According to r2SCAN+SOC, the (100) surface plane of orthorhombic BaCu2Si (Pmmn) (8.3 Å thick film) has a work function of 2.87 eV.

At the Boltzmann transport in two models of scattering (r2SCAN's bands fitted to HSE06's, with spin-orbit coupling) level, BiCuTeSe (R3m) (temperature: 300, bands: hse06, doping: 20) shows a two-signed Seebeck coefficient at 300 K of 0.0 μV/K.

According to r2SCAN+U, Ti2WO6 (C2/m) has a density of 6.49 g/cm³.

At the HSE06 with spin-orbit coupling level, Pb2TiO6 (P42/mnm) shows an excess of the least direct gap over the band gap by HSE06 with spin-orbit coupling of 0.00 eV and a narrowing of HSE06's band gap by spin-orbit coupling of -0.03 eV.

At the r2SCAN+D3(BJ) level, monoclinic VF2Cl2 (P2/c) (under an applied pressure of 1.5 GPa) shows a volume of 17.7 Å³ per atom.

At the HSE06 level, LiY2Ti2O5S2 (Immm) shows a sizes of the largest moments within atomic spheres (Ti) of 0.33 μB.

At the r2SCAN level, tetragonal TiAgZn6 (P4/mmm) (remark: metallic, and in good metals electrons carry most of the heat) shows a bulk over shear modulus of 2.18, a longitudinal sound speed of 4.68 km/s, a transverse sound speed of 2.50 km/s, a mean sound speed of 2.79 km/s, a Debye temperature of 339 K and a minimum lattice thermal conductivity of 0.90 W/(m K).

At the HSE06 level, monoclinic FrAlS2 (C2/c) shows a calculated band gap of 4.17 eV.

At the WC level, the (11-20) surface plane of rhombohedral RbLaS2 (R-3m) (4.3 Å thick film) shows a surface ionization energy of 4.34 eV.

At the r2SCAN+rVV10 level, the (111) surface plane of tetragonal Hf2As3 (P4/nmm) shows a surface energy of 1.06 J/m².

At the r2SCAN level, orthorhombic Y3NiB7 (Cmcm) shows a mean interband ε2 from 800 to 2500 nm of 26.

According to r2SCAN+U, tetragonal Ba2LaUO6 (I4/m) has a formation energy of -3.52 eV per atom.

According to r2SCAN, trigonal Co2Zn2Ge (P-3m1) (-2.4% [11-20] uniaxial strain, lateral dimensions fixed) has a lowest optical phonon at the zone centre (negative if imaginary) of 118.7 cm⁻¹.

According to r2SCAN, BaAg2VS4 (I222) has a bulk modulus of 40 GPa.

At the r2SCAN+rVV10 level, Cm ScAl3N4(010) on P63/mmc Ti(10-11), which rearranged (remark: an idealized interface; this method failed its lab check) shows an inverse interface capacitance with frozen ions of -1.6 m²/F and an added equivalent oxide thickness with frozen ions of -0.5 Å.

According to r2SCAN+U, christelite (Cu2Zn3(SO4)2(OH)6·4H2O) has a Curie Weiss temperature of -1.5 K.